DFT results

Calculations on the Ti-Ir-Bi compound Ti6IrBi (Pm-3) with r2SCAN yield a volume scaling exponent of the magnetic moment of 9.12 and a bulk modulus B of 140 GPa.

Calculations on TaAgGe2 (tantalum silver germanide) (P4/nmm) with r2SCAN yield a ρ_calc of 10.77 g/cm3, a mean NN distance of 2.698 Å, a lattice constant a of 3.743 Å, a cell length c of 9.558 Å and an average nearest-neighbor distance at the 8-coordinate Ag site of 2.701 Å.

Calculations on the (010) facet of Mg3Nb2O8 (magnesium niobium oxide) (C2/m) with r2SCAN yield a valence band maximum below the vacuum level of 6.57 eV.

With r2SCAN, we obtain for the Cr-Mn-Zn compound Cr2MnZn (P4mm) a magnitude of C_Q(Zn) of 7.61 MHz and a frequency of the uppermost Zn NQR line of 2.28 MHz.

Calculations on Ni9O10 (nickel oxide) (P-1) (at 600 K) with r²SCAN+U yield an a-axis phonon thermal conductivity κ_ph of 6.1 W/m·K, a LTC along the b-axis of 6.3 W/m·K and a c-axis lattice thermal conductivity of 5.0 W/m·K.

Calculations on rhombohedral C60 polymer (C) with r²SCAN+rVV10 shifted to the HSE06 gap yield a RI (long-wavelength limit) of 2.55, an optical dielectric constant of 6.49, a refractive index n (λ = 589 nm) of 2.66, a birefringence in the long-wavelength limit of 0.361, a birefringence (λ = 589 nm) of 0.292 and a direct absorption onset at α = 1 μm⁻¹ of 1.59 eV. When C (diamond, Fd-3m) is measured, the electronic permittivity is 5.5 (table mostly at 300 K). When C (graphite, P63/mmc) is measured, the size of the birefringence is 0.5 (single crystal). When C (phase not stated) is measured, the refractive index is 2.42 (at 589 nm, coordination 4).

With r²SCAN with HSE06 band edges, we obtain for a Mg-for-Sc substitution in Sc11Nb3O24 (scandium niobium oxide) (P1) (site 1a at 0.02 0.8 0.68) (remark: further charges may be stable) a zero-phonon line for electron capture in charge state 0 of 3.87 eV, a reorganization energy for electron capture by the q = 0 defect of 1.20 eV, an avg. phonon energy (e⁻ capture at q = 0) of 57 meV, a lower limit of the Huang-Rhys parameter for electron capture at q = 0 of 20.9, a classical nonradiative multiphonon (NMP) barrier for electron capture in charge state 0 of 1.49 eV and a peak photon energy emitted if electron capture by the 0 charge state is radiative of 2.67 eV.

Calculations on Cr3AlN2 (chromium aluminum nitride) (P63/mmc) with LDA (remark: doubtful: it includes the strain energy of another functional's geometry) yield an E_form of -0.49 eV per atom.

Calculations on Tl9GdTe6 (I4/m) with r²SCAN+rVV10 yield a volume of 32.5 Å³ per atom.

Calculations on a P-for-Si substitution in stannite Cu2HgSiTe4 (I-42m) with HSE06 yield a (1+/0) donor level above the valence band of 0.65 eV.

Calculations on Ca3(BO3)2 (R-3c) with r2SCAN yield an RMS displacement per Cartesian direction of B atoms at 0 K of 5.4 pm, an RMS displacement per Cartesian direction of B atoms at 300 K of 8.2 pm, an RMS displacement per Cartesian direction of O atoms at 0 K of 6.0 pm, an RMS displacement per Cartesian direction of O atoms at 300 K of 9.7 pm, an RMS displacement per Cartesian direction of Ca atoms at 0 K of 4.8 pm and an RMS displacement per Cartesian direction of Ca atoms at 300 K of 8.7 pm.

With r2SCAN, we obtain for the Ni-Ga compound Ni7Ga (P-6m2) a width of the hyperbolic frequency range of 0.00 eV and a mean interband ε″ (800–2500 nm) of 53.